First-principles data

Calculations on AlAu6Pd2 (C2/m) with r²SCAN yield a free-carrier plasma energy without interband screening of 6.69 eV, a minimum unscreened ħω_p over polarizations of 6.51 eV, a Q_LSP (−ε′/ε″) at 633 nm of 0.90, a total solar absorptance of an opaque surface of 28 %, a light transmittance τv of a 10 nm layer of 40 % and a spectral width of the hyperbolic regime of 0.00 eV.
Calculations on Rb4AuHCl2 (P2/m) with r2SCAN+rVV10 yield a Rb 4p orbital occupancy per atom of 6.0, a band center ε_4p − E_VBM of occupied Rb states of -10.41 eV, an Au 5d orbital occupancy per atom of 10, a band center ε_5d − E_VBM of occupied Au states of -1.91 eV, a H 1s orbital occupancy per atom of 1.6 and a band center ε_1s − E_VBM of occupied H states of -0.11 eV.
Calculations on the Sc2Si9B36C(20-1) surface (Cm) (top layer Si3B3C, then Si, from the bulk band edges) with r²SCAN yield a surface electron affinity χ of 4.26 eV.
With r2SCAN+rVV10, we obtain for Y4BiAs2Te (P2/m) (remark: metallic, and in good metals electrons carry most of the heat) a B/G ratio of 1.54, a longitudinal elastic wave velocity (vl) of 4.62 km/s, a transverse wave speed cT of 2.73 km/s, an average sound velocity of 3.02 km/s, a Debye temperature TD of 300 K and a κ_min of 0.62 W/(m·K).